Calculated properties

* NaCl-type zirconium monoboride: r²SCAN+rVV10 conventional cell volume (8 atoms) 118.0 Å³
* HgGa2S4 (Aem2): DFT (PBEsol) conventional cell volume (Z = 4) 619.5 Å³
* Hf3Ru2Pd (P-3m1): DFT (r2SCAN) conventional cell volume 103.5 Å³, number of formula units Z 1, volume per atom 17.25 Å³
* CaRh2PdGa4 (R-3m): DFT (r2SCAN) conventional cell volume (hexagonal axes) 411.6 Å³, number of atoms in the cell 24
* IrPd5Si3 (I-4m2): BEEF-vdW conventional cell volume 283.2 Å³, number of atoms in the cell 18
* β1-Cu3Al: DFT (PBEsol) conventional cell volume (16 atoms) 191.8 Å³, volume per atom 11.99 Å³
* Ba2TiSnO6 (Amm2): rigid-ion Morse (force field) (remark: doubtful) conventional cell volume 268.8 Å³, number of atoms in the cell 20
* Sc3H2FBr3I3 (Cm): rVV10 conventional cell volume (Z = 2) 539.7 Å³, volume per atom 22.49 Å³
* BaSr2Zn3O6 (C2): MACE-MPA-0 (machine-learned potential) conventional cell volume 394.5 Å³, number of formula units Z 2
* γ-LiFeO2 (I41/amd): r²SCAN+U conventional cell volume (Z = 4) 143.2 Å³, volume per atom 8.950 Å³
* LiCuIn2S4 (I-4): DFT (r2SCAN) conventional cell volume (Z = 2) 350.8 Å³
* PdRhIn2 (Fm-3m): DFT (r2SCAN) conventional cell volume (16 atoms) 272.2 Å³